triiron nitride (Fe₃N) (C222₁) by r²SCAN → elastic tensor component C11 264 GPa, elastic tensor component C12 108 GPa, elastic tensor component C13 105 GPa, elastic tensor component C22 294 GPa, elastic tensor component C23 131 GPa, elastic tensor component C33 293 GPa
intermetallic MgZn₁₁Al (C2/m) by r²SCAN → elastic tensor component C11 102 GPa, elastic tensor component C12 64.2 GPa, elastic tensor component C13 66.8 GPa, elastic tensor component C22 128 GPa, elastic tensor component C23 67.6 GPa, elastic tensor component C33 124 GPa
intermetallic Ti₃V₃Ir₂ (R32) by r²SCAN → elastic tensor component C11 305 GPa, elastic tensor component C12 131 GPa, elastic tensor component C13 144 GPa, elastic tensor component C33 309 GPa, elastic tensor component C44 88.3 GPa, elastic tensor component C14 9.1 GPa
FeTiF6 (P-1) by r2SCAN+U → elastic tensor component C44 39.7 GPa, elastic tensor component C55 37.4 GPa, elastic tensor component C66 24.4 GPa, elastic tensor component C14 21.5 GPa, elastic tensor component C15 -6.4 GPa, elastic tensor component C16 -4.5 GPa